Simulation summary

compound & space group & method & result \\
\hline
bismuth oxytelluride & I4/mmm & DFT-PBE & volume of the unit cell 208.4 Å³; number of formula units Z 2 \\
LiBaAs & P6$_{3}$/mmc & r2SCAN+rVV10 & volume of the conventional unit cell (Z = 2) 161.8 Å³ \\
TaOsB & P$\bar{6}$2m & DFT-PBE & conventional cell volume 113.0 Å³; number of atoms in the cell 9; volume per atom 12.56 Å³ \\
Li2Te & P63/mmc & r2SCAN+rVV10 & volume of the conventional unit cell 136.9 Å³; number of formula units Z 2 \\